{"compound": "orthorhombic GeW6O18", "space_group": "Amm2, No. 38", "method": "r2SCAN", "magnetic moment [μB/formula unit]": 0.00}
{"compound": "matlockite-type cerium oxychloride", "method": "r2SCAN", "net magnetic moment [μB per formula unit]": 1.00}
{"compound": "Th3Ti2SiO12", "space_group": "C2/c", "method": "r2SCAN", "net moment per formula unit [μB]": 0.00}
{"compound": "tetragonal SrCu2As2", "space_group": "I4/mmm, No. 139", "method": "r2SCAN", "total magnetic moment per formula unit [μB]": 0.00}
{"compound": "tetragonal Sc3As", "space_group": "I-4, No. 82", "method": "r2SCAN", "total magnetic moment per formula unit [μB]": 0.00}
{"compound": "monoclinic MgNiP2O7", "space_group": "C2, No. 5", "method": "r²SCAN+U", "magnetic moment per formula unit [μB]": 0.00}
{"compound": "CrTi2Se6", "space_group": "C2/m", "method": "r²SCAN+rVV10", "total magnetic moment [μB/formula unit]": 2.58}
{"compound": "tetragonal Sc2MnB2", "space_group": "P4/mbm, No. 127", "method": "r2SCAN", "magnetic moment per formula unit [μB]": 0.00}